DFT results

1. hexagonal Nb2Ti3N5 in P-6m2, #187: PBEsol (remark: another spin order may be lower) magnetic moment 0.91 μB per formula unit
2. Pb2Bi2Se5 in P-3m1: r²SCAN+rVV10 net magnetic moment 0.00 μB/formula unit
3. orthorhombic CeZr2Sb in Cmcm, #63: r²SCAN+rVV10 (remark: the magnetic order is undecided) net magnetic moment 0.00 μB per formula unit
4. triclinic LiMnO(AsO4) in P-1, #2: r²SCAN+U+rVV10 total magnetic moment 0.00 μB/formula unit
5. triclinic LiHC2O4·H2O in P1, #1: r²SCAN+rVV10 net magnetisation 0.00 μB per formula unit
6. orthorhombic IrPtP4 in Pbca, #61: r2SCAN magnetic moment 0.00 μB per formula unit
7. monoclinic Y8Si in C2/m, #12: r2SCAN net moment 0.00 μB/formula unit
8. tetragonal Fe2IrAl3 in P4/mmm, #123: rev-vdW-DF2 (remark: other calculations of this phase find no net moment) net magnetic moment per f.u. 1.06 μB
9. trigonal Tl2LiMnH6 in P-3m1, #164: HSE06 (remark: another spin order may be lower) total spin moment 2.0 μB per formula unit
10. rhombohedral AsI3 in R-3, #148: r²SCAN+rVV10 magnetic moment 0.00 μB per formula unit
11. Mg2TiF6 in P42/mnm: r2SCAN (remark: the magnetic order is undecided) magnetic moment per formula unit 2.00 μB
12. tetragonal MnCuAl in I4mm, #107: r2SCAN net magnetic moment 0.00 μB/formula unit